At the PET-OMat-S (machine-learned potential) level, Ti3MoAlCo [Amm2] shows a conventional cell volume of 362.9 Å³, a number of atoms in the cell of 24 and a volume per atom of 15.12 Å³.

At the LAK level, TiZrN<sub>2</sub> [P-6m2] shows a volume of the conventional unit cell of 44.43 Å³ and a number of formula units Z of 1.

At the B3LYP level, NaCd<sub>11</sub>Zn<sub>11</sub>BO<sub>24</sub> [P1] shows a unit cell volume (Z = 1) of 669.6 Å³.

At the r2SCAN-L level, Cu<sub>2</sub>NiIn [P4/mmm] shows a volume of the conventional unit cell (4 atoms) of 54.60 Å³.

At the r2SCAN+rVV10 level, K<sub>6</sub>CuAsO<sub>2</sub> [C2/m] shows a unit-cell volume of 514.8 Å³ and a number of formula units Z of 2.

According to r2SCAN+U, InPu<sub>2</sub>F<sub>8</sub> [Cm] has a volume of the unit cell of 346.9 Å³ and a number of atoms in the cell of 22.

At the PBE level, TaTiWC<sub>3</sub> [Imm2] shows a unit-cell volume (12 atoms) of 127.2 Å³ and a volume per atom of 10.60 Å³.

At the r2SCAN+rVV10 level, Ge<sub>2</sub>ZrF<sub>8</sub> [C2/m] shows a unit cell volume of 325.8 Å³ and a number of formula units Z of 2.

According to r2SCAN, dolomite CaMg(CO<sub>3</sub>)<sub>2</sub> [R-3] has a volume of the conventional unit cell (hexagonal axes) of 318.0 Å³, a number of formula units Z of 3 and a volume per atom of 10.60 Å³.

According to PBE, MgSiN<sub>2</sub> [R3m] has a cell volume V (hexagonal axes) of 133.4 Å³ and a number of atoms in the cell of 12.

According to PET-OMat-S (machine-learned potential), Fe<sub>2</sub>CoPd<sub>9</sub> [P4/mmm] has a cell volume (Z = 1) of 175.2 Å³.

According to MACE-MPA-0 (machine-learned potential), Ba<sub>3</sub>LaTaAl<sub>3</sub>O<sub>12</sub> [Amm2] has a volume of the conventional unit cell of 502.8 Å³ and a number of atoms in the cell of 40.

According to LDA, SnCu [P6/mmm] has a cell volume V of 108.4 Å³ and a number of formula units Z of 3.

According to r2SCAN+rVV10, Ga<sub>4</sub>SnSb<sub>2</sub>Te [I-42m] has a unit cell volume of 463.4 Å³ and a number of formula units Z of 2.

According to rigid-ion Morse (force field), MgZnSi2O6 [Cm] has a conventional cell volume (20 atoms) of 200.8 Å³.

According to PET-OMat-S (machine-learned potential), W<sub>3</sub>Sn [Pm-3n] has a volume of the conventional unit cell (Z = 2) of 136.5 Å³.

According to r2SCAN, MnPtRhPd<sub>6</sub> [Cm] (remark: not the ground state) has a volume of the conventional unit cell (Z = 2) of 267.0 Å³ and a volume per atom of 14.84 Å³.

At the PBE level, Zn<sub>4</sub>CdSSe<sub>2</sub>Te<sub>2</sub> [Cm] shows a cell volume V of 526.3 Å³ and a number of formula units Z of 2.

According to PET-MAD-S 1.6+D3(BJ) (machine-learned potential), CuBr-IV has a unit cell volume of 85.56 Å³ and a number of atoms in the cell of 4.

At the PBEsol level, Ta<sub>3</sub>W<sub>3</sub>Al<sub>2</sub> [R32] shows a conventional cell volume (hexagonal axes, 24 atoms) of 386.4 Å³.

According to r2SCAN, Mn4Pd3Ni [I4/mmm] has a unit-cell volume (Z = 2) of 230.9 Å³.

At the PBE+D3(BJ) level, 4H-PbI2 [P63mc] shows a volume of the conventional unit cell (6 atoms) of 251.8 Å³ and a volume per atom of 41.96 Å³.

According to r2SCAN, CsKSe [P4/nmm] has a cell volume of 240.4 Å³ and a number of formula units Z of 2.

At the r2SCAN level, CaRh<sub>2</sub>O<sub>4</sub> [Pnma] shows a volume of the conventional unit cell of 303.0 Å³ and a number of atoms in the cell of 28.

According to PBEsol, orthorhombic Sr2Si [Pnma] has a cell volume (12 atoms) of 387.1 Å³.

According to LDA, CuAu-ordered Ga<sub>2</sub>AsSb has a unit cell volume of 99.84 Å³ and a number of formula units Z of 1.

According to r2SCAN, SrLaPt<sub>2</sub>P<sub>2</sub> [P-3m1] has a unit-cell volume of 129.7 Å³ and a number of atoms in the cell of 6.

According to PET-OMat-S (machine-learned potential), SrInAlS<sub>4</sub> [P4/nbm] has a unit cell volume of 365.9 Å³, a number of formula units Z of 2 and a volume per atom of 26.14 Å³.

At the PBEsol level, Nb<sub>4</sub>B<sub>2</sub>SnTe [P-6m2] shows a unit cell volume (8 atoms) of 129.7 Å³.

According to r2SCAN+U, NiNbF<sub>6</sub> [P-1] has a cell volume of 106.3 Å³, a number of atoms in the cell of 8 and a volume per atom of 13.29 Å³.

According to r2SCAN+U, Ca3Cr2(SeO3)6 [R-3c] has a unit-cell volume (hexagonal axes) of 2429 Å³ and a number of atoms in the cell of 174.

At the MACE-MPA-0 (machine-learned potential) level, SnGeSi<sub>8</sub> [Cm] shows a unit cell volume (20 atoms) of 442.2 Å³.